Crystal & Space group & Functional & Result \\
\hline
InHgBa2 & Fm-3m & PET-OMAD-S (machine-learned potential) & conventional cell volume 573.2 Å³; number of formula units Z 4 \\
In2SnGeGa2Se6 & Amm2 & PET-OMat-S (machine-learned potential) & conventional cell volume 587.1 Å³; number of formula units Z 2; volume per atom 24.46 Å³ \\
PtBaSe2 & Cmcm & r2SCAN+rVV10 & conventional cell volume 449.4 Å³; number of atoms in the cell 16; volume per atom 28.09 Å³ \\
VRu2P & Cmcm & r2SCAN & conventional cell volume (Z = 4) 209.1 Å³ \\
CdP2 & I4_122 & r2SCAN & conventional cell volume 269.2 Å³; number of formula units Z 4; volume per atom 22.43 Å³ \\
MgCdZnO3 & P-3m1 & vdW-DF2 & conventional cell volume 140.2 Å³; number of atoms in the cell 12; volume per atom 11.69 Å³ \\
ZnCdS2 & Pmc2_1 & Stillinger-Weber (force field) & conventional cell volume 177.4 Å³; number of formula units Z 2 \\
MoZr3Si2Ge2 & Pmm2 & PET-OMAD-S (machine-learned potential) & conventional cell volume 139.1 Å³; number of formula units Z 1 \\
Al2NbW5 & P-4m2 & PBEsol & conventional cell volume 123.5 Å³; number of formula units Z 1 \\
ordered CdTe0.75Se0.25 & P-43m & Stillinger-Weber (force field) & conventional cell volume 258.6 Å³; number of atoms in the cell 8 \\
BeBa2As2 & Pnnm & r2SCAN+rVV10 & conventional cell volume 324.8 Å³; number of formula units Z 2 \\
ScLu2AlO6 & R3 & SevenNet-0 (machine-learned potential) & conventional cell volume (hexagonal axes, 30 atoms) 350.8 Å³ \\
ordered W0.5Mo0.5S1.5Se0.5 & P3m1 & PBE+D3(BJ) & conventional cell volume (6 atoms) 107.4 Å³; volume per atom 17.90 Å³ \\
SnZrBaO5 & C2/c & PBEsol & conventional cell volume 512.7 Å³; number of formula units Z 4; volume per atom 16.02 Å³ \\
Ga6La & P4/mmm & r2SCAN & conventional cell volume (14 atoms) 284.1 Å³ \\
Zr2Ba3Te7 & I4/mmm & PBE & conventional cell volume (Z = 2) 909.2 Å³ \\